Calculated properties

Mn2FeCo in I4/mmm
functional: DFT-PBEsol
remark: doubtful
conventional cell volume: 81.71 Å³
number of formula units Z: 2

MgLa2TiO6 in P21/c
functional: SevenNet-0 (machine-learned potential)
cell volume (Z = 2): 250.3 Å³

BiVC2 in P63mc
functional: PBE+D3(BJ)
unit cell volume (8 atoms): 132.6 Å³

GeSn5N8 in R-3m
functional: DFT-PBEsol
cell volume (hexagonal axes): 532.7 Å³
number of formula units Z: 3

Ir2Te3 in R-3c
functional: DFT-r2SCAN
cell volume V (hexagonal axes): 699.3 Å³
number of atoms in the cell: 30

Y6Si2CI6 in C2/m
functional: DFT (LDA)
unit cell volume (30 atoms): 858.4 Å³

Sc3Zr3BeP2 in P-62m
functional: DFT-r2SCAN
cell volume: 170.3 Å³
number of atoms in the cell: 9

blue gold (AuIn2)
functional: CHGNet 0.3.0 (machine-learned potential)
unit-cell volume: 299.6 Å³
number of atoms in the cell: 12

AgGa(SO4)2 in C2/m
functional: DFT-r2SCAN
unit cell volume: 295.9 Å³
number of formula units Z: 2
volume per atom: 12.33 Å³

NaBi2CuTe4 in R3m
functional: r²SCANh
volume of the conventional unit cell (hexagonal axes, Z = 3): 751.7 Å³

Sr2OF2 in Cmmm
functional: SevenNet-l3i5 (machine-learned potential)
volume of the conventional unit cell (Z = 2): 176.7 Å³

In4BAs3Sb2 in R3m
functional: SG4
volume of the unit cell (hexagonal axes): 827.3 Å³
number of formula units Z: 3

diamond-cubic Ge in Fd-3m
functional: DFT-PBEsol
unit cell volume (8 atoms): 183.9 Å³
volume per atom: 22.99 Å³

ScIn7O12 in C2/c
functional: DFT-r2SCAN
unit cell volume (Z = 4): 1038 Å³

Zr2WTiSe8 in P2/m
functional: rev-vdW-DF2
unit-cell volume (Z = 1): 271.2 Å³

Li5SbO5 in C2/m
functional: DFT-PBEsol
unit cell volume: 214.1 Å³
number of formula units Z: 2